[RPBE] La3ZrIn12 (P4/mmm), (114) facet: N adsorption energy (RPBE) = 0.08 eV